Calculated properties

According to AFQMC, Sr2H3Br (P-3m1) has a cohesive energy E<sub>c</sub> of 3.079 eV/atom.
At the DFT (r2SCAN) level, Np<sub>2</sub>Ni<sub>2</sub>In (P4/mbm) shows a cohesive energy E<sub>c</sub> of 4.39 eV/atom and a density ρ of 11.77 g/cm^3.
According to r²SCAN+rVV10, NpTeI (Pmmn) has a cohesive energy E<sub>c</sub> of 4.30 eV/atom, a density ρ of 6.67 g/cm^3 and a SOC-corrected formation energy of -1.235 eV/atom.
According to DFT (r2SCAN), Ba<sub>7</sub>Ca (Fm-3m) has a cohesive energy E<sub>c</sub> of 2.01 eV/atom and a density ρ of 3.26 g/cm^3.